formula; space group; method; vibrational entropy (50 K) [J/(mol K)]; vibrational entropy (100 K) [J/(mol K)]; vibrational entropy (200 K) [J/(mol K)]; vibrational entropy (298 K) [J/(mol K)]; vibrational entropy (600 K) [J/(mol K)]; vibrational entropy (1000 K) [J/(mol K)]; lab value
double perovskite IrMgGd2O6; -; DFT (r2SCAN); 16; 55; 137; 209; 361; 484; -
potassium nitrite (KNO2); P21/c; DFT (r2SCAN); 20.0; 52.0; 96.8; 126.0; 183.6; 230.4; KNO2 (rhombic): standard entropy = 36.35 cal/(mol K) (298 K)
ordered Sr0.75Ca0.25S; Cmmm; r2SCAN+rVV10; 5.0; 19.8; 46.2; 64.2; 98.0; 123.2; -
In4GeS3; I4/mmm; DFT (r2SCAN); 45.6; 128.0; 246.4; 321.6; 459.2; 560.0; -
NiY6Si2S14; P3; DFT (r2SCAN); 48; 182; 442; 635; 1010; 1297; -
In2MnBiS6; P-1; DFT (r2SCAN); 52; 130; 257; 345; 512; 638; -
RuSb; Pnma; DFT (r2SCAN); 7.4; 24.4; 52.2; 70.8; 104.8; 130.0; -
Mn8CaS16; P-3m1; r2SCAN+rVV10; 40; 165; 440; 652; 1062; 1375; -
RuScP; P-62m; DFT (r2SCAN); 5.4; 20.4; 52.8; 77.7; 126.9; 164.1; -
In2ScFeO6; R3; r2SCAN+U; 9; 41; 119; 190; 342; 464; -
6H-barium ruthenate (BaRuO3); -; DFT (r2SCAN); 10.0; 35.0; 83.5; 121.5; 200.0; 261.5; -
Cu2Sr2TeO6Br2; P21/c; DFT (r2SCAN); 43; 118; 246; 344; 547; 707; -